- orthorhombic ordered In0.5Ga0.5P (space group Cmmm, orthorhombic): HSE06 (remark: doubtful: it includes the strain energy of another functional's geometry) energy of mixing ΔE_mix (reference states: GaP and InP, both in space group P42/mnm) 16.85 meV per atom